1. C₁₂H₁₂NaO₁₂Sm in C222₁: r2SCAN+rVV10 shifted to the HSE06 gap (remark: 4f levels left out) direct absorption onset at α = 1 μm⁻¹ 4.50 eV, calculated absorption onset relative to the band gap 0.72 eV, direct absorption onset at α = 10 μm⁻¹ 4.54 eV, direct absorption coefficient at 589 nm 0.00 per μm, maximum theoretical PV efficiency for a 0.5-micrometer-thick absorber (direct absorption only) 0.0 %
2. Cu₂ZnSi₀.₆₂₅Sn₀.₃₇₅S₄ in Pmn2₁, random alloy: DFT-r2SCAN volume 18.6 Å³/atom